DFT results

Zr$_{3}$AgC (Cmcm, orthorhombic) by DFT (r2SCAN) -> rigidity modulus 57.7 GPa, Young's modulus (Y) 151 GPa, Poisson's ratio 0.31, mass density 7.12 g/cc, K 128 GPa, universal anisotropy factor A$_{U}$ 0.55
La$_{6}$CP$_{2}$S$_{3}$ (C2/m, monoclinic) by r²SCAN+rVV10 -> rigidity modulus 48.5 GPa, Young's modulus (Y) 122 GPa, Poisson's ratio 0.26, mass density 5.44 g/cc, K 84.1 GPa, universal anisotropy factor A$_{U}$ 0.91